Calculated properties

tetragonal MgCd₂ZnS₄ (I4̄) was studied in Boltzmann equation in r2SCAN+rVV10, where its share of the lattice thermal conductivity that is tunnelling between modes at 300 K by the Boltzmann equation in r2SCAN equals 1.11 %, its ratio of the lattice thermal conductivity in r2SCAN with dispersion forces at 300 K in the best direction to that in the worst equals 1.07, its lattice thermal conductivity in r2SCAN with dispersion forces at 300 K in the worst direction equals 7.70 W/(m K), its mean width of the phonons, as a share of their frequency, in r2SCAN with dispersion forces at 300 K equals 1.4 % and its mean lattice thermal conductivity at 300 K by the Boltzmann equation in r2SCAN equals 8.06 W/(m K). chalcopyrite ZnSiSb₂ was studied in Boltzmann equation in r2SCAN+rVV10, where its share of the lattice thermal conductivity that is tunnelling between modes at 300 K by the Boltzmann equation in r2SCAN equals 0.62 %, its ratio of the best direction's lattice thermal conductivity to the worst's at 300 K by the Boltzmann equation in r2SCAN equals 1.06, its lattice thermal conductivity in its worst direction at 300 K by the Boltzmann equation in r2SCAN equals 20.55 W/(m K), its mean width of the phonons, as a share of their frequency, at 300 K by the Boltzmann equation in r2SCAN equals 0.56 % and its mean lattice thermal conductivity at 300 K by the Boltzmann equation in r2SCAN equals 21.33 W/(m K). monoclinic TiGe₂O₆ (C2/c) was studied in Boltzmann equation in r2SCAN, where its share of the lattice thermal conductivity that is tunnelling between modes at 300 K by the Boltzmann equation in r2SCAN equals 13.75 %, its ratio of the best direction's lattice thermal conductivity to the worst's at 300 K by the Boltzmann equation in r2SCAN equals 1.96, its lattice thermal conductivity in its worst direction at 300 K by the Boltzmann equation in r2SCAN equals 2.48 W/(m K), its mean width of the phonons, as a share of their frequency, at 300 K by the Boltzmann equation in r2SCAN equals 2.74 % and its mean lattice thermal conductivity in r2SCAN at 300 K equals 3.4 W/(m K). Within Boltzmann equation in r2SCAN, 3R-copper indium oxide is found to have a share of the lattice thermal conductivity that is tunnelling between modes at 300 K by the Boltzmann equation in r2SCAN of 0.37 %, a ratio of the best direction's lattice thermal conductivity to the worst's at 300 K by the Boltzmann equation in r2SCAN of 1.41, a lattice thermal conductivity in its worst direction at 300 K by the Boltzmann equation in r2SCAN of 26.56 W/(m K), a mean width of the phonons, as a share of their frequency, at 300 K by the Boltzmann equation in r2SCAN of 1.11 % and a mean lattice thermal conductivity in r2SCAN at 300 K of 30.2 W/(m K). Within Boltzmann equation in r2SCAN, Zn2TeO5 (C2/c) is found to have a share of the lattice thermal conductivity that is tunnelling between modes at 300 K by the Boltzmann equation in r2SCAN of 14.65 %, a ratio of the best direction's lattice thermal conductivity to the worst's at 300 K by the Boltzmann equation in r2SCAN of 1.62, a lattice thermal conductivity in r2SCAN at 300 K in the worst direction of 2.55 W/(m K), a mean width of the phonons, as a share of their frequency, at 300 K by the Boltzmann equation in r2SCAN of 3.04 % and a mean lattice thermal conductivity at 300 K by the Boltzmann equation in r2SCAN of 3.32 W/(m K). Within Boltzmann equation in r2SCAN, half-Heusler NbRuSb (F-43m) is found to have a share of the lattice thermal conductivity that is tunnelling between modes at 300 K by the Boltzmann equation in r2SCAN of 0.42 %, a ratio of the best direction's lattice thermal conductivity to the worst's at 300 K by the Boltzmann equation in r2SCAN of 1.00, a lattice thermal conductivity in its worst direction at 300 K by the Boltzmann equation in r2SCAN of 23.48 W/(m K), a mean width of the phonons, as a share of their frequency, at 300 K by the Boltzmann equation in r2SCAN of 0.34 % and a mean lattice thermal conductivity in r2SCAN at 300 K of 23.5 W/(m K). Within Boltzmann equation in r2SCAN, chalcopyrite cadmium tin phosphide (I4̄2d) is found to have a share of the lattice thermal conductivity that is tunnelling between modes at 300 K by the Boltzmann equation in r2SCAN of 0.60 %, a ratio of the best direction's lattice thermal conductivity to the worst's at 300 K by the Boltzmann equation in r2SCAN of 1.04, a lattice thermal conductivity in its worst direction at 300 K by the Boltzmann equation in r2SCAN of 16.98 W/(m K), a mean width of the phonons, as a share of their frequency, at 300 K by the Boltzmann equation in r2SCAN of 0.48 % and a mean lattice thermal conductivity in r2SCAN at 300 K of 17.2 W/(m K). When it is measured, the thermal conductivity is 14 W/(m K) (chalcopyrite, 300 K). Within Boltzmann equation in r2SCAN+rVV10, thallium indium disulfide-III is found to have a share of the lattice thermal conductivity that is tunnelling between modes at 300 K by the Boltzmann equation in r2SCAN of 9.00 %, a ratio of the best direction's lattice thermal conductivity to the worst's at 300 K by the Boltzmann equation in r2SCAN of 1.41, a lattice thermal conductivity in its worst direction at 300 K by the Boltzmann equation in r2SCAN of 1.30 W/(m K), a mean width of the phonons, as a share of their frequency, at 300 K by the Boltzmann equation in r2SCAN of 5.20 % and a mean lattice thermal conductivity at 300 K by the Boltzmann equation in r2SCAN of 1.65 W/(m K).